DFT results

Ni 2p in tetragonal TiNiIrZn in #119 (reference: NiAl, in space group 221) was studied in r²SCAN, where its binding energy from the Fermi level equals 852.59 eV, its binding energy shift equals -0.21 eV, its initial state part of the shift equals 0.03 eV and its screening part of the shift equals -0.24 eV.

Within r²SCAN, Pt 4f in L12-ordered CoPt$_3$ (reference: platinum, in space group 225) is found to have a binding energy from the Fermi level of 71.54 eV, a binding energy shift of 0.47 eV, an initial state part of the shift of 0.18 eV and a screening part of the shift of 0.29 eV.

Within r²SCAN, the In 3d core level of K2SrIn7 in Cmcm (reference: indium, in space group 139) is found to have a binding energy from the Fermi level of 443.75 eV, a binding energy shift of -0.15 eV, an initial state part of the shift of -0.10 eV and a screening part of the shift of -0.05 eV.

Within HSE, Pt 4f7/2 in orthorhombic ScPtZn in #63 is found to have a binding energy from the Fermi level of 70.72 eV.

S 2p in hexagonal SnNb$_3$S$_6$ in #182 (reference: 2H-TaS2, in space group 194) was studied in r²SCAN, where its binding energy from the Fermi level equals 161.27 eV, its binding energy shift equals 0.46 eV, its initial state part of the shift equals 0.45 eV and its screening part of the shift equals 0.01 eV.

Within r²SCAN, Si 2p in fluorite-type CoSi$_2$ in #225 (reference: silicon, in space group 227) is found to have a binding energy from the Fermi level of 99.16 eV, a binding energy shift of 0.37 eV, an initial state part of the shift of 0.60 eV and a screening part of the shift of -0.24 eV.

B 1s in MAB phase Mn$_2$AlB$_2$ (reference: ZrB2, in space group 191) was studied in r²SCAN, where its binding energy from the Fermi level equals 187.68 eV, its binding energy shift equals -0.22 eV, its initial state part of the shift equals -0.05 eV and its screening part of the shift equals -0.17 eV.

The B 1s core level of orthorhombic Fe3B in Pnma (reference: ZrB2, in space group 191) was studied in r²SCAN, where its binding energy from the Fermi level equals 187.43 eV, its binding energy shift equals -0.47 eV, its initial state part of the shift equals -0.08 eV and its screening part of the shift equals -0.39 eV.

Al 2p in tetragonal CaGa$_3$Al in #107 (reference: aluminium, in space group 225) was studied in r²SCAN, where its binding energy from the Fermi level equals 72.36 eV, its binding energy shift equals -0.34 eV, its initial state part of the shift equals -0.31 eV and its screening part of the shift equals -0.03 eV.

Within r²SCAN, the C 1s core level of Ti2AlC MAX phase in P63/mmc (reference: graphite, in space group 194) is found to have a binding energy from the Fermi level of 281.60 eV, a binding energy shift of -2.80 eV, an initial state part of the shift of -1.66 eV and a screening part of the shift of -1.14 eV.

Cr 2p in hexagonal NbCrGe in #189 (reference: chromium, in space group 229) was studied in r²SCAN, where its binding energy from the Fermi level equals 573.16 eV, its binding energy shift equals -1.10 eV, its initial state part of the shift equals -1.05 eV and its screening part of the shift equals -0.04 eV.

Within r²SCAN, the S 2p core level of Zr7S12 in P-1 (reference: 2H-TaS2, in space group 194) is found to have a binding energy from the Fermi level of 161.66 eV, a binding energy shift of 0.85 eV, an initial state part of the shift of 0.71 eV and a screening part of the shift of 0.13 eV.